Calculated properties

Measurements on LiNbO3 (R3c) find a refractive index of 2.23. According to HSE06+BSE, LiNbO3 (P-1) has a binding energy of the lowest zero-momentum exciton of 1.065 eV, an excitation energy of the lowest-lying bright excitonic state of 4.163 eV and a refractive index at 589 nm including excitonic effects of 2.173.